Simulation summary

Formula & Space group & System & Theory & Remark & Result \\
\hline
Cu2FeSiS4 & Pmn21 & - & r2SCAN meta-GGA & - & E$_{form}$ -0.57 eV atom⁻¹ \\
gallium arsenide (GaAs) & - & diffusion of As-site S via As vacancies, charge state +2 & RPA+ on HSE06's orbitals & The guest and the vacancy have formal charges of one sign, so they may repel, and be kept together only by the definition; The program warned of gap_may_close; this method missed its lab check & activation energy for 3D migration 2.33 eV \\
β-Al$_2$Ca$_3$N$_4$ & - & Si replacing Al (Si$_{\mathrm{Al}}$), at the chemical potential limit most favorable to the defect & r²SCAN with HSE06 band edges & - & formation energy with the Fermi level at midgap 0.14 eV \\
Ni2Si on GaN(000-1) & - & - & r²SCAN with HSE06 band edges & this method failed its lab check & Schottky barrier Φ$_n$ 0.89 eV; Schottky barrier Φ$_p$ 2.26 eV \\
strontium peroxide (SrO$_2$) & Pnma & (001) biaxial strain, ε = -1.6% & TPSSh & - & calculated direct band gap 4.403 eV; median optical transition energy 11.25 eV \\
Y4AsBi2Sb & Cmmm & - & DFT-LDA & - & E$_{form}$ -1.22 eV atom⁻¹ \\
Zn$_{15}$Fe & P-6m2 & - & r2SCAN meta-GGA & - & V$_{zz}$ at the Fe nucleus -1.36 ×10²¹ V/m²; iron electric field gradient (EFG) asymmetry parameter 0.00 \\
AlInS$_3$ & Cmc2$_1$ & - & r²SCAN+rVV10 & - & vibrational Helmholtz energy A$_{vib}$ at 50 K 42 meV/atom; vibrational Helmholtz energy A$_{vib}$ at 100 K 39 meV/atom; vibrational Helmholtz energy A$_{vib}$ at 200 K 25 meV/atom; vibrational Helmholtz energy A$_{vib}$ at 600 K -115 meV/atom; vibrational Helmholtz energy A$_{vib}$ at 1000 K -326 meV/atom \\
Ni$_5$Co & Cmmm & - & GGA-PBEsol & - & current-weighted electron mean free path at room temperature 71 nm; transport spin polarization P (majority minus minority) 89 % \\
EuOHI & C2/m & - & r2SCAN meta-GGA & - & m$_h$* (∥ b) 48 m_0 \\
V2MoCr2 & R-3m & - & r2SCAN meta-GGA & - & DOS at the Fermi level 0.57 per eV per atom \\
VMo4Ir5 & P4/mmm & 193Ir Mössbauer spectrum & r2SCAN meta-GGA & - & average isomer shift relative to Ir metal 1.08 mm/s \\
Cd4TeS3 & R3m & - & HSE06 + spin-orbit coupling & - & intrinsic Seebeck coefficient at room temperature -218 μV/K; intrinsic Seebeck coefficient at 600 K -136 μV/K; intrinsic Seebeck coefficient at 900 K -114 μV/K \\
PtY$_8$P$_3$Te$_4$ & R-3m & - & r²SCAN+rVV10 & - & V$_{zz}$ at the P nucleus -0.59 ×10²¹ V/m²; phosphorus electric field gradient (EFG) asymmetry parameter 0.31 \\
RuV & Imma & - & MS2 & - & N(E) within ~0.2 eV of E$_F$ 0.870 states/eV per atom; Fermi-surface average of v$_F$ 3.788 10⁵ m/s \\
Im-3m Cr(100) on Fm-3m Cu(100), fit 4 & - & - & r²SCAN+rVV10 & - & interfacial work of separation 2.84 J m⁻²; minimum distance across the interface d$_{min}$ 2.42 Å; Φ(Cr) − Φ(Cu) -0.813 eV \\
GdRu2P2 & I4/mmm & - & r2SCAN meta-GGA & - & unscreened plasma energy of the conduction electrons 3.59 eV; lowest bare plasma energy over all polarisations 3.31 eV; lowest plasmon energy 18.16 eV; absorptance averaged over the solar spectrum in the opaque limit 49 %; visible light transmittance of a 10 nm film 28 %; spectral width of the indefinite-permittivity range 0.00 eV \\
Ru$_2$Ca$_2$B$_2$C & C2/m & - & r2SCAN meta-GGA & - & L* value 69; CIELAB a* -2; CIE 1976 b* coordinate -4; metric chroma C*$_{ab}$ 5 \\
Ca2AlTaO6 & C2/m & - & r2SCAN meta-GGA & - & mean Bader atomic volume of calcium 11.4 Å^3; mean Bader atomic volume of aluminum 3.1 Å^3; mean Bader atomic volume of tantalum 8.7 Å^3; mean Bader atomic volume of oxygen 12.7 Å^3 \\
WMg$_2$CaO$_6$ & R3 & - & DD-r²SCANH & - & calculated bandgap energy 6.07 eV \\
BaS$_3$(101) deposited on Ge(111) & - & - & r²SCAN+rVV10 & - & interfacial work of separation 0.959 J m⁻²; minimum distance across the interface d$_{min}$ 2.17 Å; interface dipole Δ -0.565 eV \\
copper aluminum disulfide (CuAlS$_2$) & P-4m2 & p-type conduction & r²SCAN + spin-orbit coupling & - & Seebeck coefficient S at room temperature and doping concentration 1e+18 cm⁻³ 579 μV/K; Seebeck coefficient S at room temperature and doping concentration 1e+19 cm⁻³ 383 μV/K; Seebeck coefficient S at room temperature and doping concentration 1e+20 cm⁻³ 203 μV/K; Seebeck coefficient S at room temperature and doping concentration 1e+21 cm⁻³ 81 μV/K \\
La$_4$GeAs$_2$S & P2/m & - & r²SCAN+rVV10 & - & interband ε$_2$ at 3 eV 7.2; interband ε$_2$ at 5 eV 7.5 \\
AlInPBi & Pmm2 & - & r²SCAN+SOC & - & atomic volume 28.5 Å³/atom \\